DFT results

According to DFT (LDA), ZrZn3 (P63/mmc) has a net magnetic moment of 0.00 μB/formula unit.
According to DFT-PBE, Pd₃Tl (Pm3̄m) has a total spin moment per formula unit of 0.00 μB.
At the DFT-r2SCAN level, SrSm₂FeS₅ (I4/mcm) (remark: 4f moments left out; the magnetic order is undecided) shows a total magnetic moment of 4.00 μB per formula unit.
According to DFT-r2SCAN, Mg₂Cu₃Zn (R3̄m) has a total magnetic moment per formula unit of 0.00 μB.
At the DFT-r2SCAN level, Mn₂SnBi (P6̄m2) shows a magnetic moment of 7.15 μB per formula unit.
According to r2SCAN+rVV10, Zr8TiNbZn2Sb4 (I-42m) has a magnetic moment of 0.00 μB/formula unit.
According to DFT-r2SCAN, La₂MgBi₂ (P4/mbm) has a total spin moment of 0.00 μB/formula unit.
According to LAK, PdNi (R3̄m) has a magnetic moment of 1.17 μB/formula unit.
At the DFT-PBEsol level, Nb16InPbSi6C8 (P-6) shows a magnetic moment per formula unit of 0.00 μB.
At the DFT-r2SCAN level, Ti₆In₂ON (Fm3̄m) (remark: another spin order may be lower) shows a magnetic moment of 5.01 μB per formula unit.
According to r2SCAN+rVV10, Li₂PdH₄ (I4/mmm) has a magnetic moment of 0.00 μB per formula unit.
At the DFT-r2SCAN level, Rb₃Fe₄(PO₄)₄ (P1) (remark: the magnetic order is undecided) shows a magnetic moment per formula unit of 0.23 μB.
According to DFT (LDA), FeNi₄ (Immm) has a magnetic moment of 4.86 μB/formula unit.
According to DFT-r2SCAN, Ag3Hf2F14 (C2/m) has a net magnetic moment of 0.00 μB per formula unit.
At the r2SCAN+U level, Mg₂Mn₃O₈ (C2/m) shows a net moment per formula unit of 0.00 μB.
At the PBEsol+U level, AuCrS₂ (R3̄m) shows a total magnetic moment per formula unit of 0.00 μB.
According to DFT-r2SCAN, BiAsO3 (P41) has a total spin moment of 0.00 μB/formula unit.
According to DFT-r2SCAN, RbBe2F5 (R32) has a magnetic moment of 0.00 μB/formula unit.
According to DFT-HSE06, EuZn₂ (Imma) (remark: other calculations of this phase find no net moment) has a magnetic moment per formula unit of 7.38 μB.
According to DFT-r2SCAN, plutonyl sulfate (P2₁/c) has a total magnetic moment per formula unit of 2.0 μB.
According to revTPSS, RbK₄Ba (P3̄m1) has a net moment per formula unit of 0.00 μB.
According to DFT-r2SCAN, K₈Nb₂O₉ (P1̄) has a total magnetic moment of 0.00 μB per formula unit.
At the r2SCAN+rVV10 level, KYZrS₄ (Pmma) shows a net moment per formula unit of 0.00 μB.
According to DFT-PBEsol, MnFeIr2Co2In2 (P-4m2) (remark: another spin order may be lower) has a total magnetic moment per formula unit of 9.23 μB.